Computed values

At the r2SCAN level, Rh4IrPt4 (I4/mmm, tetragonal) shows a shear modulus G of 126 GPa, an elastic modulus (E) of 331 GPa, a Poisson's ratio (μ) of 0.31, a ρ of 17.7 g/cm³, a modulus of hydrostatic compression of 290 GPa and an AU of 0.20.
According to r2SCAN, MgAg3Au2 (Cmmm, orthorhombic) has a shear modulus G of 31.1 GPa, an elastic modulus (E) of 85.1 GPa, a Poisson's ratio (μ) of 0.37, a ρ of 11.8 g/cm³, a modulus of hydrostatic compression of 108 GPa and an AU of 1.1.
At the r2SCAN level, La2Ga6Sn (P-3m1, trigonal) shows a shear modulus G of 36.4 GPa, an elastic modulus (E) of 92.8 GPa, a Poisson's ratio (μ) of 0.27, a ρ of 6.96 g/cm³, a modulus of hydrostatic compression of 68.1 GPa and an AU of 0.45.
According to r2SCAN, CsC3ON3 (P21/c, monoclinic) has a shear modulus G of 5.7 GPa, an elastic modulus (E) of 14.7 GPa, a Poisson's ratio (μ) of 0.28, a ρ of 2.64 g/cm³, a modulus of hydrostatic compression of 9.7 GPa and an AU of 2.2.
At the r2SCAN level, La2Pt3ZnGa4 (P-4m2) shows a shear modulus G of 24.2 GPa, an elastic modulus (E) of 68.0 GPa, a Poisson's ratio (μ) of 0.40, a ρ of 10.2 g/cm³ and a modulus of hydrostatic compression of 116 GPa.
According to r²SCAN+rVV10, C3H10Cl2N2O4 (P-1, triclinic) has a shear modulus G of 7.9 GPa, an elastic modulus (E) of 20.6 GPa, a Poisson's ratio (μ) of 0.30, a ρ of 1.76 g/cm³, a modulus of hydrostatic compression of 16.9 GPa and an AU of 2.0.
Measurements on Y5Ge3 (P63/mcm) find a density of 5.4 g/cm³ (hexagonal). According to r2SCAN, Y5Ge3 (P63/mcm, hexagonal) has a shear modulus G of 55.3 GPa, an elastic modulus (E) of 133 GPa, a Poisson's ratio (μ) of 0.20, a ρ of 5.46 g/cm³, a modulus of hydrostatic compression of 73.0 GPa and an AU of 0.11.
At the r²SCAN+U level, Ca16Cr15VO48 (P-1, triclinic) shows a shear modulus G of 107 GPa and an elastic modulus (E) of 270 GPa.
According to r2SCAN, CsK3O (P-3m1, trigonal) has a shear modulus G of 2 GPa and an elastic modulus (E) of 4 GPa.
At the r2SCAN level, K2Sn(BO3)2 (R-3m, rhombohedral) shows a shear modulus G of 36 GPa and an elastic modulus (E) of 95 GPa.
At the r²SCAN+rVV10 level, C13H14ClN5 (P-1, triclinic) shows a shear modulus G of 5.7 GPa, an elastic modulus (E) of 14.8 GPa, a Poisson's ratio (μ) of 0.31, a ρ of 1.55 g/cm³, a modulus of hydrostatic compression of 11.8 GPa and an AU of 3.4.
At the r2SCAN level, SrAg3Al2 (Cmcm, orthorhombic) shows a shear modulus G of 28.5 GPa, an elastic modulus (E) of 74.5 GPa, a Poisson's ratio (μ) of 0.30, a ρ of 6.01 g/cm³, a modulus of hydrostatic compression of 62.4 GPa and an AU of 0.60.